Calculated properties

compound	space group	method	plasma energy [eV]	Fermi-surface rms average of v_F [×10⁵ m/s]	resistivity–mean free path product (ρλ) [×10⁻¹⁶ Ω m²]	ω_p,min [eV]	largest principal value of ω_p [eV]	ρ_0λ along the best axis [×10⁻¹⁶ Ω m²]
La₄Rh₂I	R3̄m	r2SCAN+rVV10	2.51	2.98	25.3	1.80	2.79	21.6